PBE+D3(BJ) run on WTiS2Se2 in P-6m2 finished: unit cell volume = 114.2 Å³, number of atoms in the cell = 6, volume per atom = 19.04 Å³
r2SCAN+rVV10 run on SrCl2 in P63mc finished: unit cell volume = 170.5 Å³, number of atoms in the cell = 6
PBEsol run on Ti6MoSn intermetallic in Pm-3 finished: unit cell volume = 133.5 Å³, number of formula units Z = 1
SevenNet-0 (machine-learned potential) run on La3Ag3In intermetallic in P-1 finished: unit cell volume = 397.9 Å³, number of formula units Z = 2, volume per atom = 28.42 Å³
HSE12s run on Ru2Rh3Pt2 in C2/m finished: unit cell volume = 192.2 Å³, number of atoms in the cell = 14, volume per atom = 13.73 Å³
r2SCAN run on CaBi2 in Cmcm finished: unit cell volume (12 atoms) = 375.1 Å³
PBEsol run on InGaO3 in P63/mmc finished: unit cell volume = 115.5 Å³, number of atoms in the cell = 10
PBE run on CrB-type SrSi in Cmcm finished: unit cell volume (Z = 4) = 222.2 Å³
r2SCAN+D3 run on BiSbS3 in Pnma finished: unit cell volume = 494.6 Å³, number of atoms in the cell = 20
r2SCAN+SOC run on PtPd intermetallic in Pmmn finished: unit cell volume = 60.32 Å³, number of atoms in the cell = 4
PET-MAD-S 1.6 (machine-learned potential) run on ordered MgSe0.4Te0.6 in R3m finished: unit cell volume (hexagonal axes, 30 atoms) = 918.5 Å³
PBE run on Hg2ZnSSe2 in Cm finished: unit cell volume (Z = 2) = 323.1 Å³
r2SCAN run on lead magnesium tin telluride (Pb2MgSn2Te5) in P4mm finished: unit cell volume = 316.1 Å³, number of atoms in the cell = 10
BEEF-vdW run on GaB2N2Sb in P3m1 finished: unit cell volume (12 atoms) = 164.0 Å³
r2SCAN+rVV10 run on Ga4PAs2Bi in Amm2 finished: unit cell volume = 383.3 Å³, number of atoms in the cell = 16
PET-MAD-S 1.6 (machine-learned potential) run on Ta2Pd intermetallic in Fmmm finished: unit cell volume = 200.9 Å³, number of atoms in the cell = 12